Simulation summary

CaLaAuSn in F-43m
functional: r²SCAN
D(E_F): 0.14 per eV per atom

Sc2Mn3Ru in P63/mmc
functional: r²SCAN
D(E_F): 0.61 per eV per atom

In1 Mg2 Rh1 in P63/mmc
functional: r²SCAN
D(E_F): 0.56 per eV per atom

LaCo6Zn6 in Immm
functional: r²SCAN
D(E_F): 0.36 per eV per atom

Cu1 Mg1 Pd1 Sr1 in R3m
functional: r²SCAN
D(E_F): 0.39 per eV per atom

Ir3 Sc2 Zn1 in P-3m1
functional: r²SCAN
D(E_F): 0.30 per eV per atom

SrAg3Ga in I4mm
functional: r²SCAN
D(E_F): 0.45 per eV per atom

As4 Ni2 Pd2 V3 in Pm
functional: r²SCAN
D(E_F): 0.49 per eV per atom